DFT results

Cu2In2SeS3 in C2, electrons as charge carriers by HSE06+SOC -> Seebeck coefficient S at T = 300 K and doping concentration 1e+18 cm⁻³ -237 μV K⁻¹, Seebeck coefficient S at T = 300 K and doping concentration 1e+19 cm⁻³ -86 μV K⁻¹, Seebeck coefficient S at T = 300 K and doping concentration 1e+20 cm⁻³ -25 μV K⁻¹
Ba2Mg3H10 in C2/m, holes by r2SCAN+SOC -> Seebeck coefficient S at T = 300 K and doping concentration 1e+18 cm⁻³ 663 μV K⁻¹, Seebeck coefficient S at T = 300 K and doping concentration 1e+19 cm⁻³ 465 μV K⁻¹, Seebeck coefficient S at T = 300 K and doping concentration 1e+20 cm⁻³ 269 μV K⁻¹, Seebeck coefficient S at T = 300 K and doping concentration 1e+21 cm⁻³ 92 μV K⁻¹
TiIrZnAl in F-43m, electrons as charge carriers by HSE06+SOC -> Seebeck coefficient S at T = 300 K and doping concentration 1e+18 cm⁻³ -633 μV K⁻¹, Seebeck coefficient S at T = 300 K and doping concentration 1e+19 cm⁻³ -435 μV K⁻¹, Seebeck coefficient S at T = 300 K and doping concentration 1e+20 cm⁻³ -242 μV K⁻¹, Seebeck coefficient S at T = 300 K and doping concentration 1e+21 cm⁻³ -90 μV K⁻¹
SrV2F12 in P-4m2, electrons as charge carriers by HSE06+SOC (remark: The electrons are so heavy that they may hop rather than move in bands, which the calculation assumes) -> Seebeck coefficient S at T = 300 K and doping concentration 1e+18 cm⁻³ -734 μV K⁻¹, Seebeck coefficient S at T = 300 K and doping concentration 1e+19 cm⁻³ -536 μV K⁻¹, Seebeck coefficient S at T = 300 K and doping concentration 1e+20 cm⁻³ -339 μV K⁻¹, Seebeck coefficient S at T = 300 K and doping concentration 1e+21 cm⁻³ -154 μV K⁻¹
TaO(PO4) in Pnma, p-type conduction by HSE06+SOC -> Seebeck coefficient S at T = 300 K and doping concentration 1e+18 cm⁻³ 703 μV K⁻¹, Seebeck coefficient S at T = 300 K and doping concentration 1e+19 cm⁻³ 504 μV K⁻¹, Seebeck coefficient S at T = 300 K and doping concentration 1e+20 cm⁻³ 306 μV K⁻¹, Seebeck coefficient S at T = 300 K and doping concentration 1e+21 cm⁻³ 108 μV K⁻¹
β′-MoO3, p-type conduction by HSE06+SOC -> Seebeck coefficient S at T = 300 K and doping concentration 1e+18 cm⁻³ 718 μV K⁻¹, Seebeck coefficient S at T = 300 K and doping concentration 1e+19 cm⁻³ 520 μV K⁻¹, Seebeck coefficient S at T = 300 K and doping concentration 1e+20 cm⁻³ 321 μV K⁻¹, Seebeck coefficient S at T = 300 K and doping concentration 1e+21 cm⁻³ 122 μV K⁻¹
La2Ti2O5Se2 in C2/m, electrons as charge carriers by r2SCAN+SOC (remark: The undoped crystal's own electrons and holes change the coefficient by 10 μV/K or more up to 10¹⁹ per cm³ at 900 K, and the second set's often at heavier doping and lower temperature too. Those values hang on the gap, and on giving electrons and holes the same relaxation time. r2SCAN usually makes a gap too narrow. HSE06 gives these bands a gap of 1.50 eV) -> Seebeck coefficient S at T = 300 K and doping concentration 1e+18 cm⁻³ -541 μV K⁻¹, Seebeck coefficient S at T = 300 K and doping concentration 1e+19 cm⁻³ -344 μV K⁻¹, Seebeck coefficient S at T = 300 K and doping concentration 1e+20 cm⁻³ -157 μV K⁻¹
Li2PtF6 in P42/mnm, holes by HSE06+SOC (remark: The holes are so heavy that they may hop rather than move in bands, which the calculation assumes) -> Seebeck coefficient S at T = 300 K and doping concentration 1e+18 cm⁻³ 848 μV K⁻¹, Seebeck coefficient S at T = 300 K and doping concentration 1e+19 cm⁻³ 649 μV K⁻¹, Seebeck coefficient S at T = 300 K and doping concentration 1e+20 cm⁻³ 451 μV K⁻¹, Seebeck coefficient S at T = 300 K and doping concentration 1e+21 cm⁻³ 250 μV K⁻¹
In2S3 in I41md, p-type conduction by HSE06+SOC -> Seebeck coefficient S at T = 300 K and doping concentration 1e+18 cm⁻³ 599 μV K⁻¹, Seebeck coefficient S at T = 300 K and doping concentration 1e+19 cm⁻³ 403 μV K⁻¹, Seebeck coefficient S at T = 300 K and doping concentration 1e+20 cm⁻³ 222 μV K⁻¹, Seebeck coefficient S at T = 300 K and doping concentration 1e+21 cm⁻³ 80 μV K⁻¹
CaMg2WN4 in Pmn21, electrons as charge carriers by HSE06+SOC -> Seebeck coefficient S at T = 300 K and doping concentration 1e+18 cm⁻³ -530 μV K⁻¹, Seebeck coefficient S at T = 300 K and doping concentration 1e+19 cm⁻³ -332 μV K⁻¹, Seebeck coefficient S at T = 300 K and doping concentration 1e+20 cm⁻³ -141 μV K⁻¹, Seebeck coefficient S at T = 300 K and doping concentration 1e+21 cm⁻³ -59 μV K⁻¹
Ba8Bi4O17 in P1, p-type conduction by HSE06+SOC -> Seebeck coefficient S at T = 300 K and doping concentration 1e+18 cm⁻³ 483 μV K⁻¹, Seebeck coefficient S at T = 300 K and doping concentration 1e+19 cm⁻³ 284 μV K⁻¹, Seebeck coefficient S at T = 300 K and doping concentration 1e+20 cm⁻³ 92 μV K⁻¹
Ge3Te2Se in P3m1, p-type conduction by HSE06+SOC -> Seebeck coefficient S at T = 300 K and doping concentration 1e+18 cm⁻³ 455 μV K⁻¹, Seebeck coefficient S at T = 300 K and doping concentration 1e+19 cm⁻³ 261 μV K⁻¹, Seebeck coefficient S at T = 300 K and doping concentration 1e+20 cm⁻³ 91 μV K⁻¹, Seebeck coefficient S at T = 300 K and doping concentration 1e+21 cm⁻³ 40 μV K⁻¹
NaY(BH4)4 in Cmcm, electrons as charge carriers by HSE06+SOC -> Seebeck coefficient S at T = 300 K and doping concentration 1e+18 cm⁻³ -549 μV K⁻¹, Seebeck coefficient S at T = 300 K and doping concentration 1e+19 cm⁻³ -352 μV K⁻¹, Seebeck coefficient S at T = 300 K and doping concentration 1e+20 cm⁻³ -161 μV K⁻¹, Seebeck coefficient S at T = 300 K and doping concentration 1e+21 cm⁻³ -41 μV K⁻¹
Ag4Bi2O5 in Pnna, electrons by r2SCAN+SOC -> Seebeck coefficient S at T = 300 K and doping concentration 1e+18 cm⁻³ -609 μV K⁻¹, Seebeck coefficient S at T = 300 K and doping concentration 1e+19 cm⁻³ -411 μV K⁻¹, Seebeck coefficient S at T = 300 K and doping concentration 1e+20 cm⁻³ -215 μV K⁻¹, Seebeck coefficient S at T = 300 K and doping concentration 1e+21 cm⁻³ -57 μV K⁻¹
Ag4TeO5 in I4/m, holes by r2SCAN+SOC (remark: The undoped crystal's own electrons and holes change the coefficient by 10 μV/K or more up to 10¹⁹ per cm³ at 300 K, up to 10²¹ at 600 K and up to 10²¹ at 900 K, and the second set's often at heavier doping and lower temperature too. Those values, of which some even have their sign reversed, hang on the gap, and on giving electrons and holes the same relaxation time. r2SCAN usually makes a gap too narrow. HSE06 gives these bands a gap of 0.86 eV) -> Seebeck coefficient S at T = 300 K and doping concentration 1e+18 cm⁻³ -155 μV K⁻¹, Seebeck coefficient S at T = 300 K and doping concentration 1e+19 cm⁻³ 117 μV K⁻¹, Seebeck coefficient S at T = 300 K and doping concentration 1e+20 cm⁻³ 257 μV K⁻¹, Seebeck coefficient S at T = 300 K and doping concentration 1e+21 cm⁻³ 144 μV K⁻¹
Bi2In4S9 in P21/m, electrons as charge carriers by r2SCAN+SOC -> Seebeck coefficient S at T = 300 K and doping concentration 1e+18 cm⁻³ -556 μV K⁻¹, Seebeck coefficient S at T = 300 K and doping concentration 1e+19 cm⁻³ -359 μV K⁻¹, Seebeck coefficient S at T = 300 K and doping concentration 1e+20 cm⁻³ -169 μV K⁻¹
hexagonal Li2O2 in P63/mmc, p-type conduction by HSE06+SOC -> Seebeck coefficient S at T = 300 K and doping concentration 1e+18 cm⁻³ 771 μV K⁻¹, Seebeck coefficient S at T = 300 K and doping concentration 1e+19 cm⁻³ 572 μV K⁻¹, Seebeck coefficient S at T = 300 K and doping concentration 1e+20 cm⁻³ 374 μV K⁻¹, Seebeck coefficient S at T = 300 K and doping concentration 1e+21 cm⁻³ 181 μV K⁻¹
Ta12WO33 in C2, electrons as charge carriers by HSE06+SOC -> Seebeck coefficient S at T = 300 K and doping concentration 1e+18 cm⁻³ -472 μV K⁻¹, Seebeck coefficient S at T = 300 K and doping concentration 1e+19 cm⁻³ -278 μV K⁻¹, Seebeck coefficient S at T = 300 K and doping concentration 1e+20 cm⁻³ -108 μV K⁻¹, Seebeck coefficient S at T = 300 K and doping concentration 1e+21 cm⁻³ -20 μV K⁻¹
MgCd2O3 in Cc, electrons as charge carriers by HSE06+SOC -> Seebeck coefficient S at T = 300 K and doping concentration 1e+18 cm⁻³ -324 μV K⁻¹, Seebeck coefficient S at T = 300 K and doping concentration 1e+19 cm⁻³ -144 μV K⁻¹, Seebeck coefficient S at T = 300 K and doping concentration 1e+20 cm⁻³ -39 μV K⁻¹
α-quartz SiO2, p-type conduction by r2SCAN+SOC -> Seebeck coefficient S at T = 300 K and doping concentration 1e+18 cm⁻³ 811 μV K⁻¹, Seebeck coefficient S at T = 300 K and doping concentration 1e+19 cm⁻³ 612 μV K⁻¹, Seebeck coefficient S at T = 300 K and doping concentration 1e+20 cm⁻³ 414 μV K⁻¹, Seebeck coefficient S at T = 300 K and doping concentration 1e+21 cm⁻³ 220 μV K⁻¹
BaMgAs2 in Fmm2, p-type conduction by r2SCAN+SOC (remark: The undoped crystal's own electrons and holes change the coefficient by 10 μV/K or more up to 10²⁰ per cm³ at 300 K, up to 10²¹ at 600 K and up to 10²¹ at 900 K, and the second set's often at heavier doping and lower temperature too. Those values, of which some even have their sign reversed, hang on the gap, and on giving electrons and holes the same relaxation time. r2SCAN usually makes a gap too narrow. HSE06 gives these bands a gap of 0.12 eV) -> Seebeck coefficient S at T = 300 K and doping concentration 1e+18 cm⁻³ -108 μV K⁻¹, Seebeck coefficient S at T = 300 K and doping concentration 1e+19 cm⁻³ -117 μV K⁻¹, Seebeck coefficient S at T = 300 K and doping concentration 1e+20 cm⁻³ -77 μV K⁻¹, Seebeck coefficient S at T = 300 K and doping concentration 1e+21 cm⁻³ 106 μV K⁻¹
Sr4Nb2O9 in P63/m, electrons by r2SCAN+SOC -> Seebeck coefficient S at T = 300 K and doping concentration 1e+18 cm⁻³ -613 μV K⁻¹, Seebeck coefficient S at T = 300 K and doping concentration 1e+19 cm⁻³ -416 μV K⁻¹, Seebeck coefficient S at T = 300 K and doping concentration 1e+20 cm⁻³ -232 μV K⁻¹, Seebeck coefficient S at T = 300 K and doping concentration 1e+21 cm⁻³ -106 μV K⁻¹
ilmenite-type ZnGeO3 in R-3, p-type conduction by HSE06+SOC -> Seebeck coefficient S at T = 300 K and doping concentration 1e+18 cm⁻³ 788 μV K⁻¹, Seebeck coefficient S at T = 300 K and doping concentration 1e+19 cm⁻³ 590 μV K⁻¹, Seebeck coefficient S at T = 300 K and doping concentration 1e+20 cm⁻³ 392 μV K⁻¹, Seebeck coefficient S at T = 300 K and doping concentration 1e+21 cm⁻³ 206 μV K⁻¹
ordered CdSe0.25S0.75 in R3m, p-type conduction by HSE06+SOC -> Seebeck coefficient S at T = 300 K and doping concentration 1e+18 cm⁻³ 449 μV K⁻¹, Seebeck coefficient S at T = 300 K and doping concentration 1e+19 cm⁻³ 252 μV K⁻¹, Seebeck coefficient S at T = 300 K and doping concentration 1e+20 cm⁻³ 78 μV K⁻¹, Seebeck coefficient S at T = 300 K and doping concentration 1e+21 cm⁻³ 33 μV K⁻¹
Zn3Al2SeS5 in R3, p-type conduction by HSE06+SOC -> Seebeck coefficient S at T = 300 K and doping concentration 1e+18 cm⁻³ 595 μV K⁻¹, Seebeck coefficient S at T = 300 K and doping concentration 1e+19 cm⁻³ 397 μV K⁻¹, Seebeck coefficient S at T = 300 K and doping concentration 1e+20 cm⁻³ 207 μV K⁻¹, Seebeck coefficient S at T = 300 K and doping concentration 1e+21 cm⁻³ 55 μV K⁻¹
SrCaO2 in R-3m, electrons by HSE06+SOC -> Seebeck coefficient S at T = 300 K and doping concentration 1e+18 cm⁻³ -520 μV K⁻¹, Seebeck coefficient S at T = 300 K and doping concentration 1e+19 cm⁻³ -323 μV K⁻¹, Seebeck coefficient S at T = 300 K and doping concentration 1e+20 cm⁻³ -143 μV K⁻¹, Seebeck coefficient S at T = 300 K and doping concentration 1e+21 cm⁻³ -37 μV K⁻¹
Li4Ba3Sb4 in Immm, p-type conduction by HSE06+SOC -> Seebeck coefficient S at T = 300 K and doping concentration 1e+18 cm⁻³ -6 μV K⁻¹, Seebeck coefficient S at T = 300 K and doping concentration 1e+19 cm⁻³ 64 μV K⁻¹, Seebeck coefficient S at T = 300 K and doping concentration 1e+20 cm⁻³ 95 μV K⁻¹, Seebeck coefficient S at T = 300 K and doping concentration 1e+21 cm⁻³ 19 μV K⁻¹
Ag2Zn3F8 in C2/m, electrons as charge carriers by r2SCAN+SOC -> Seebeck coefficient S at T = 300 K and doping concentration 1e+18 cm⁻³ -404 μV K⁻¹, Seebeck coefficient S at T = 300 K and doping concentration 1e+19 cm⁻³ -213 μV K⁻¹, Seebeck coefficient S at T = 300 K and doping concentration 1e+20 cm⁻³ -68 μV K⁻¹
LiMgAuSn in F-43m, holes by HSE06+SOC -> Seebeck coefficient S at T = 300 K and doping concentration 1e+18 cm⁻³ 0 μV K⁻¹, Seebeck coefficient S at T = 300 K and doping concentration 1e+19 cm⁻³ 0 μV K⁻¹, Seebeck coefficient S at T = 300 K and doping concentration 1e+20 cm⁻³ -1 μV K⁻¹, Seebeck coefficient S at T = 300 K and doping concentration 1e+21 cm⁻³ 0 μV K⁻¹
CaYCuSe3 in Cmcm, electrons by r2SCAN+SOC -> Seebeck coefficient S at T = 300 K and doping concentration 1e+18 cm⁻³ -480 μV K⁻¹, Seebeck coefficient S at T = 300 K and doping concentration 1e+19 cm⁻³ -284 μV K⁻¹, Seebeck coefficient S at T = 300 K and doping concentration 1e+20 cm⁻³ -110 μV K⁻¹, Seebeck coefficient S at T = 300 K and doping concentration 1e+21 cm⁻³ -27 μV K⁻¹
CaSnO3 in Imma, electrons as charge carriers by r2SCAN+SOC -> Seebeck coefficient S at T = 300 K and doping concentration 1e+18 cm⁻³ -371 μV K⁻¹, Seebeck coefficient S at T = 300 K and doping concentration 1e+19 cm⁻³ -183 μV K⁻¹, Seebeck coefficient S at T = 300 K and doping concentration 1e+20 cm⁻³ -54 μV K⁻¹
ordered In0.5Al0.5P in P-4m2, p-type conduction by r2SCAN+SOC -> Seebeck coefficient S at T = 300 K and doping concentration 1e+18 cm⁻³ 488 μV K⁻¹, Seebeck coefficient S at T = 300 K and doping concentration 1e+19 cm⁻³ 297 μV K⁻¹, Seebeck coefficient S at T = 300 K and doping concentration 1e+20 cm⁻³ 133 μV K⁻¹, Seebeck coefficient S at T = 300 K and doping concentration 1e+21 cm⁻³ 52 μV K⁻¹